DFT results

We ran r²SCAN+rVV10 on a-Hf0.61Ba0.39OxNy (N/(N+O) = 0.44) (remark: a learned potential made the glass; this method failed its lab check; its conductivities tend to be low) and found that its Allen-Feldman thermal conductivity at 100 K is 0.335 W/mK, its Allen-Feldman thermal conductivity at 150 K is 0.419 W/mK, its Allen-Feldman thermal conductivity at 200 K is 0.481 W/mK, its Allen-Feldman thermal conductivity at 250 K is 0.525 W/mK, its Allen-Feldman thermal conductivity at 400 K is 0.595 W/mK and its Allen-Feldman thermal conductivity at 500 K is 0.617 W/mK. We ran r²SCAN + spin-orbit coupling on mobile electrons in monoclinic Ba2SnS4 (P2_1/c) and found that its highest power factor normalised by the relaxation time at 300 K is 2.8 ×10¹⁰ W/(m K² s), its highest power factor normalised by the relaxation time at 600 K is 7.2 ×10¹⁰ W/(m K² s) and its highest power factor normalised by the relaxation time at 900 K is 11 ×10¹⁰ W/(m K² s).